Calculations on La4FeAl3O12 (R-3c) (ion: H, by: interstitial, directions: 3) with r²SCAN+U (on a learned potential's structures, which DFT didn't relax again where its forces were small, with any size correction from that potential's own relaxations) yield a migration barrier for interstitial H in all three directions of 0.34 eV.